Within GGA-PBE, Mo₃Ni₅B₂ (space group No. 127) is found to have a unit cell volume (Z = 2) of 224.2 Å³.
Ca2V3O8 (space group C2/m) was studied in r2SCAN meta-GGA, where its unit cell volume (26 atoms) equals 311.6 Å³.